[HSE12s] MAX-phase V2GaC (remark: doubtful: it includes the strain energy of another functional's geometry): total energy with respect to the R3m structure = -11.87 meV atom⁻¹